VMnCo4Si2 in R-3m
functional: r2SCAN meta-GGA
real dielectric function ε1(633 nm): 13
ε2 at 633 nm: 15

YZr2Al2 in P4/mbm, No. 127
functional: r2SCAN meta-GGA
real dielectric function ε1(633 nm): 1.8
ε2 at 633 nm: 12

LaAu9Bi2 in R-3m, No. 166
functional: r2SCAN meta-GGA
real dielectric function ε1(633 nm): 0.82
ε2 at 633 nm: 21

SrMg4Ir2 in P42/mnm, No. 136
functional: r2SCAN meta-GGA
real dielectric function ε1(633 nm): -3.6
ε2 at 633 nm: 19

NbTeSe2 in P2/m
functional: r2SCAN+rVV10
real dielectric function ε1(633 nm): -3.8
ε2 at 633 nm: 7.8

YCu3Al2 in P6/mmm, No. 191
functional: r2SCAN meta-GGA
real dielectric function ε1(633 nm): -5.2
ε2 at 633 nm: 9.8

Sr2MgAu2Zn in Ibam, No. 72
functional: r2SCAN meta-GGA
real dielectric function ε1(633 nm): -6.3
ε2 at 633 nm: 13

Mg2Ir3Ge in R-3m, No. 166
functional: r2SCAN meta-GGA
real dielectric function ε1(633 nm): -2.0
ε2 at 633 nm: 25

SrIr2Sn2 in I4/mmm
functional: r2SCAN meta-GGA
real dielectric function ε1(633 nm): 0.23
ε2 at 633 nm: 15

CaFeSi3 in I4mm, No. 107
functional: r2SCAN meta-GGA
real dielectric function ε1(633 nm): -2.6
ε2 at 633 nm: 20

Hf5IrZn4 in P4/mmm, No. 123
functional: r2SCAN meta-GGA
real dielectric function ε1(633 nm): 2.8
ε2 at 633 nm: 27

Ni2NbGa in P63/mmc, No. 194
functional: r2SCAN meta-GGA
real dielectric function ε1(633 nm): 25
ε2 at 633 nm: 34

Ca2IrPdN in P4/mmm, No. 123
functional: r2SCAN meta-GGA
real dielectric function ε1(633 nm): -5.4
ε2 at 633 nm: 12

Y2Pt3CuGa4 in P-4m2
functional: r2SCAN meta-GGA
real dielectric function ε1(633 nm): -9.2
ε2 at 633 nm: 11

Cm2SiAt2 in P-3m1, No. 164
functional: r2SCAN+rVV10
real dielectric function ε1(633 nm): 6.6
ε2 at 633 nm: 3.6

NbVFe2 in P4/mmm, No. 123
functional: r2SCAN meta-GGA
real dielectric function ε1(633 nm): -0.92
ε2 at 633 nm: 22

Bi8Se3 in R-3m
functional: r2SCAN+rVV10
real dielectric function ε1(633 nm): 14
ε2 at 633 nm: 32

Hf2ZrTaN in P4/mmm
functional: r2SCAN meta-GGA
real dielectric function ε1(633 nm): -1.2
ε2 at 633 nm: 20

NaLaCu2P2 in P-3m1, No. 164
functional: r2SCAN meta-GGA
real dielectric function ε1(633 nm): 8.7
ε2 at 633 nm: 15

V2RhPt in P4/mmm, No. 123
functional: r2SCAN meta-GGA
real dielectric function ε1(633 nm): -0.81
ε2 at 633 nm: 44

Y2Ir3Si4 in Cmce
functional: r2SCAN meta-GGA
real dielectric function ε1(633 nm): 0.58
ε2 at 633 nm: 13

Pd7Cu2Zn2 in C2/m
functional: r2SCAN meta-GGA
real dielectric function ε1(633 nm): -5.2
ε2 at 633 nm: 23

Ag4Si in P-421c
functional: r2SCAN meta-GGA
real dielectric function ε1(633 nm): -0.34
ε2 at 633 nm: 36

SrCa2Pd2 in P4/mbm
functional: r2SCAN meta-GGA
real dielectric function ε1(633 nm): -6.3
ε2 at 633 nm: 10

LaNi2Al3 in Cmcm, No. 63
functional: r2SCAN meta-GGA
real dielectric function ε1(633 nm): 5.6
ε2 at 633 nm: 17

SmRu2B2 in Fddd, No. 70
functional: r2SCAN meta-GGA
real dielectric function ε1(633 nm): 7.0
ε2 at 633 nm: 24

Mg3HfPd4 in I4/mmm, No. 139
functional: r2SCAN meta-GGA
real dielectric function ε1(633 nm): -6.5
ε2 at 633 nm: 10

Ti5SbP2 in I4/mcm, No. 140
functional: r2SCAN meta-GGA
real dielectric function ε1(633 nm): -1.4
ε2 at 633 nm: 18

Zr2IrGa3 in Cm, No. 8
functional: r2SCAN meta-GGA
real dielectric function ε1(633 nm): 2.0
ε2 at 633 nm: 21

CaLa3Pt2 in Pmc21, No. 26
functional: r2SCAN meta-GGA
real dielectric function ε1(633 nm): -6.9
ε2 at 633 nm: 15

Ag2Au2Al in Cmc21, No. 36
functional: r2SCAN meta-GGA
real dielectric function ε1(633 nm): -16
ε2 at 633 nm: 14

NdRh3B2 in P6/mmm, No. 191
functional: r2SCAN meta-GGA
real dielectric function ε1(633 nm): -3.6
ε2 at 633 nm: 17